Calculated properties

Within r2SCAN+rVV10, ordered Ta$_{0.5}$Nb$_{0.5}$BO$_{4}$ in I$\bar{4}$m2, #119 is found to have a crystal density of 6.65 g cm⁻³, an energy relative to the most stable decomposition products of 0 meV atom⁻¹ and a cohesive energy of 7.13 eV/atom.
MnLiGe$_{2}$O$_{6}$ in C2/c, #15 was studied in r2SCAN meta-GGA, where its crystal density equals 4.71 g cm⁻³, its energy relative to the most stable decomposition products equals 23 meV atom⁻¹ and its cohesive energy equals 4.92 eV/atom.
Y$_{2}$PO$_{4}$F$_{3}$ in P2$_{1}$/m, #11 was studied in r2SCAN meta-GGA, where its crystal density equals 3.71 g cm⁻³, its energy relative to the most stable decomposition products equals 128 meV atom⁻¹ and its cohesive energy equals 6.21 eV/atom.
Within r2SCAN meta-GGA, SrAlH4I in P-1 is found to have a crystal density of 2.83 g cm⁻³, an energy relative to the most stable decomposition products of 35 meV atom⁻¹ and a cohesive energy of 2.89 eV/atom.
AlGeSe in P6$_{3}$mc, #186 was studied in r2SCAN+rVV10, where its crystal density equals 4.09 g cm⁻³, its energy relative to the most stable decomposition products equals 13 meV atom⁻¹ and its cohesive energy equals 4.08 eV/atom.
CdBiO$_{2}$Cl in P2$_{1}$/m, #11 was studied in r2SCAN+rVV10, where its crystal density equals 6.96 g cm⁻³, its energy relative to the most stable decomposition products equals -6 meV atom⁻¹ and its cohesive energy equals 3.58 eV/atom.
potassium hexafluoroprotactinate(V) in Cmme, #67 was studied in r2SCAN meta-GGA, where its crystal density equals 4.75 g cm⁻³, its energy relative to the most stable decomposition products equals -35 meV atom⁻¹ and its cohesive energy equals 5.46 eV/atom.
GaInSiTe$_{4}$ in I$\bar{4}$, #82 was studied in r2SCAN meta-GGA, where its crystal density equals 4.93 g cm⁻³, its energy relative to the most stable decomposition products equals 139 meV atom⁻¹ and its cohesive energy equals 2.92 eV/atom.
HfTiO4 in P2/c was studied in r2SCAN meta-GGA, where its crystal density equals 7.26 g cm⁻³, its energy relative to the most stable decomposition products equals 19 meV atom⁻¹ and its cohesive energy equals 7.28 eV/atom. Experiment gives HfTiO4 (Pbcn) a density of 7.21 g/cm³.
Within r2SCAN+U, manganese molybdate in P6$_{3}$mc, #186 is found to have a crystal density of 2.16 g cm⁻³ and an energy relative to the most stable decomposition products of 83 meV atom⁻¹. As measured, MnMoO4 (C2/m) has a density of 4.05 g/cm³.
alpha-molybdenum pentachloride was studied in r2SCAN+U+rVV10, where its crystal density equals 3.03 g cm⁻³ and its energy relative to the most stable decomposition products equals -13 meV atom⁻¹. In the lab, it shows a density of 2.928 g/cm³ (monoclinic).
ZnSrOTe in R3m, #160 was studied in r2SCAN meta-GGA, where its crystal density equals 5.25 g cm⁻³ and its cohesive energy equals 3.93 eV/atom.